Calculated properties

- Y2Ag2US6 in C2/m: r²SCAN shifted to the HSE06 gap calculated E$_{onset}$ − E$_g$ 0.32 eV, direct optical absorption onset E$_{onset}$ at 10 μm⁻¹ 4.16 eV, direct optical absorption coefficient α at λ = 589 nm 0.00 per μm, limiting efficiency of a 0.5-micrometre-thick solar cell based on the direct absorption spectrum 6.6 %
- thallium osmium oxide (TlOsO$_3$) in R$\bar{3}$: r²SCAN+rVV10 shifted to the HSE06 gap calculated E$_{onset}$ − E$_g$ 0.07 eV, direct optical absorption onset E$_{onset}$ at 10 μm⁻¹ 2.25 eV, direct optical absorption coefficient α at λ = 589 nm 2.7 per μm, limiting efficiency of a 0.5-micrometre-thick solar cell based on the direct absorption spectrum 20.7 %
- rubidium potassium silver phosphide (Rb$_3$KAg$_2$P$_2$) in Pm: r²SCAN+rVV10 shifted to the HSE06 gap calculated E$_{onset}$ − E$_g$ 0.33 eV, direct optical absorption onset E$_{onset}$ at 10 μm⁻¹ 2.47 eV, direct optical absorption coefficient α at λ = 589 nm 0.49 per μm, limiting efficiency of a 0.5-micrometre-thick solar cell based on the direct absorption spectrum 19.0 %
- KBiGeS$_4$ in P2$_1$/c: r²SCAN+rVV10 shifted to the HSE06 gap calculated E$_{onset}$ − E$_g$ 0.33 eV, direct optical absorption onset E$_{onset}$ at 10 μm⁻¹ 3.41 eV, direct optical absorption coefficient α at λ = 589 nm 0.00 per μm, limiting efficiency of a 0.5-micrometre-thick solar cell based on the direct absorption spectrum 5.9 %
- potassium palladium fluoride (KPdF$_4$) in Cmcm: r²SCAN shifted to the HSE06 gap calculated E$_{onset}$ − E$_g$ 0.70 eV, direct optical absorption onset E$_{onset}$ at 10 μm⁻¹ 2.46 eV, direct optical absorption coefficient α at λ = 589 nm 0.00 per μm, limiting efficiency of a 0.5-micrometre-thick solar cell based on the direct absorption spectrum 8.8 %
- cerium actinium uranium oxide (Ce$_2$AcUO$_8$) in Pmmm: r²SCAN+U shifted to the HSE06 gap calculated E$_{onset}$ − E$_g$ 0.12 eV, direct optical absorption onset E$_{onset}$ at 10 μm⁻¹ 2.43 eV, direct optical absorption coefficient α at λ = 589 nm 0.00 per μm, limiting efficiency of a 0.5-micrometre-thick solar cell based on the direct absorption spectrum 12.1 %
- lanthanum magnesium phosphide (LaMg$_3$P$_3$) in R$\bar{3}$: r²SCAN shifted to the HSE06 gap calculated E$_{onset}$ − E$_g$ 0.50 eV, direct optical absorption onset E$_{onset}$ at 10 μm⁻¹ 2.52 eV, direct optical absorption coefficient α at λ = 589 nm 0.00 per μm, limiting efficiency of a 0.5-micrometre-thick solar cell based on the direct absorption spectrum 12.2 %
- K3CmO3 in Imma: r²SCAN shifted to the HSE06 gap calculated E$_{onset}$ − E$_g$ 0.19 eV, direct optical absorption coefficient α at λ = 589 nm 0.96 per μm, limiting efficiency of a 0.5-micrometre-thick solar cell based on the direct absorption spectrum 16.1 %